Within r²SCAN+SOC, hexagonal MoNiP2 (space group #194) (remark: The undoped crystal's own electrons and holes change the coefficient by 10 μV/K or more up to 10²¹ per cm³ at 300 K, up to 10²¹ at 600 K and up to 10²¹ at 900 K, and the second set's often at heavier doping and lower temperature too. Those values, of which some even have their sign reversed, hang on the overlap, and on giving electrons and holes the same relaxation time. r2SCAN can close a real gap. HSE06 gives these bands no gap) is found to have an intrinsic Seebeck coefficient along the a axis at 600 K of -11 μV/K, an intrinsic Seebeck coefficient along the a axis at 900 K of -18 μV/K, an undoped c-axis Seebeck coefficient at 600 K of 13 μV/K and an undoped c-axis Seebeck coefficient at 900 K of 20 μV/K.

rhombohedral Na4RaSb2 (space group #166) was studied in r²SCAN+SOC, where its magnitude of the valence-band spin splitting equals 0.00 meV, its valence-band linear Rashba/Dresselhaus spin-splitting coefficient equals 0.00 eV Å, its conduction-band spin splitting equals 0.00 meV and its k-linear conduction-band spin-splitting coefficient equals 0.00 eV Å.